Simulation summary

At the r2SCAN meta-GGA level, rhombohedral Cs2Th(BO3)2 (R-3m) shows an electron density of states mass of 1.2 m_e, an effective density of conduction states at 300 K of 3.2e+19 per cm³, a distance to the next conduction band of 0.00 eV, a hole mass of 3.1 m_e, a hole density of states mass of 4.8 m_e and an effective density of valence states at 300 K of 2.6e+20 per cm³.
According to r2SCAN with HSE06 band edges, Zr2Cu on top of β-Ga2O3(010) (remark: this method failed its lab check) has an electron barrier of 0.01 eV and a hole barrier of 4.17 eV.